Computed values

| compound | symmetry | theory | remark | result |
|---|---|---|---|---|
| GdCuO2 | P63/mmc | rigid-ion Morse (force field) | doubtful: it relaxed to a cell whose proportions differ from the given one's by over 8% | unit cell volume (8 atoms) 126.7 Å³ |
| rhombohedral Ba2BN2Br | No. 166 | r²SCAN | - | unit cell volume (hexagonal axes, 18 atoms) 459.4 Å³ |
| bulk Janus 3R-MoSSe | - | DFT-LDA | - | unit cell volume (hexagonal axes) 161.3 Å³; number of formula units Z 3 |
| tetragonal indium(III) arsenide | No. 129 | r2SCAN+rVV10 | - | unit cell volume (Z = 2) 97.05 Å³; volume per atom 24.26 Å³ |
| Ba2PbTi3O9 | P4/mmm | SevenNet-0 (machine-learned potential) | - | unit cell volume (15 atoms) 194.1 Å³; volume per atom 12.94 Å³ |
| NbAu2 | P6/mmm | PET-OMAD-S (machine-learned potential) | - | unit cell volume (Z = 1) 50.36 Å³ |
| monoclinic CH3Cl | No. 14 | DFT-LDA | - | unit cell volume 212.9 Å³; number of formula units Z 4 |
| triclinic ordered Al0.25Ga0.75Te0.25Se0.25S0.5 | No. 1 | DFT-LDA | - | unit cell volume 396.0 Å³; number of atoms in the cell 16 |
| cubic iron(II) aluminate | No. 227 | r2SCAN+U | - | unit cell volume 542.1 Å³; number of atoms in the cell 56 |
| hexagonal Ir2Si | No. 194 | DFT-LDA | - | unit cell volume 80.53 Å³; number of atoms in the cell 6; volume per atom 13.42 Å³ |
| hexagonal LaMgAg | No. 189 | r²SCAN | - | unit cell volume 237.0 Å³; number of formula units Z 3; volume per atom 26.33 Å³ |
| tetragonal SrAg2Si2 | No. 139 | PET-OMAD-S (machine-learned potential) | - | unit cell volume (10 atoms) 195.3 Å³ |